Computed values

Crystal	Space group	Method	Remark	Magnetic moment per formula unit [μB]
tetragonal TcAlGe	I4mm, #107	r2SCAN meta-GGA	-	0.00
hexagonal RaNiO3	P63/mmc, #194	r²SCAN+U	-	0.00
rhombohedral LaPdAsO	R-3m, #166	r2SCAN meta-GGA	-	0.00
triclinic Gd2Mo4O15	P-1, #2	r2SCAN meta-GGA	the magnetic order is undecided	0.00
tetragonal BaLaCuO2(BO3)	P4bm, #100	r2SCAN meta-GGA	-	0.00
orthorhombic Li5AsO	Pnma, #62	r2SCAN meta-GGA	-	0.00
cubic Li2CuSn	Fm-3m, #225	r2SCAN meta-GGA	-	0.00
orthorhombic Cr7C3	Pnma, #62	r2SCAN meta-GGA	-	0.00